formula & space group & case & theory & remark & result \\
\hline
bixbyite indium oxide & Ia-3 & In interstitial & r²SCAN with HSE06 band edges & further charges may be stable & unpaired-spin count for q = +3 0.00; unpaired-spin count for q = +2 1 \\
ZnHgMg2S4 & I-42m & Mg vacancy & r²SCAN with HSE06 band edges & further charges may be stable & unpaired-spin count for q = +4 0.00; unpaired-spin count for q = +2 0.00; unpaired-spin count for q = 0 0.00; unpaired-spin count for q = -1 1; unpaired-spin count for q = -2 0.00 \\
CuKS & Pnma & Ba incorporated on the K sublattice & r²SCAN+rVV10 with HSE06 band edges & - & unpaired-spin count for q = +1 0.00; unpaired-spin count for q = 0 1 \\
tin tetraborate & Pmn21 & Be incorporated on the B sublattice, site 4b at 0.25 0.82 0.91 & r²SCAN with HSE06 band edges & further charges may be stable & unpaired-spin count for q = 0 1; unpaired-spin count for q = -1 0.00 \\
3C-silicon carbide & - & Cr incorporated on the Si sublattice & r²SCAN with HSE06 band edges & - & unpaired-spin count for q = +2 0.00; unpaired-spin count for q = +1 1; unpaired-spin count for q = 0 2 \\
double perovskite MoZnSr2O6 & I4/m & F incorporated on the O sublattice, site 8h at 0.22 0.3 0 & r²SCAN with HSE06 band edges & further charges may be stable & unpaired-spin count for q = +1 0.00; unpaired-spin count for q = 0 1 \\
Bi3Ca5F & I4/mcm & O incorporated on the Bi sublattice, site 8h at 0.34 0.84 0 & r²SCAN+rVV10 with HSE06 band edges & - & unpaired-spin count for q = +1 0.00; unpaired-spin count for q = 0 1 \\
ErNaO2 & C2/c & C incorporated on the O sublattice, site 8f at 0.21 0.44 0.21 & r²SCAN with HSE06 band edges & - & unpaired-spin count for q = +4 0.00; unpaired-spin count for q = +3 1; unpaired-spin count for q = +2 0.00; unpaired-spin count for q = 0 2; unpaired-spin count for q = -1 1; unpaired-spin count for q = -2 0.00 \\
rock-salt strontium oxide & Fm-3m & Na incorporated on the Sr sublattice & r²SCAN with HSE06 band edges & further charges may be stable & unpaired-spin count for q = 0 1; unpaired-spin count for q = -1 0.00 \\
Mo4La3O16F & P-1 & F vacancy & r²SCAN with HSE06 band edges & - & unpaired-spin count for q = +1 0.00; unpaired-spin count for q = 0 1 \\
Al3GaO6 & P-1 & Al vacancy, site 2i at 0.32 0.08 0.68 & r²SCAN with HSE06 band edges & - & unpaired-spin count for q = -2 1; unpaired-spin count for q = -3 0.00 \\
Se2S & C2 & interstitial H & r²SCAN+rVV10 with HSE06 band edges & - & unpaired-spin count for q = +1 0.00; unpaired-spin count for q = 0 1; unpaired-spin count for q = -1 0.00 \\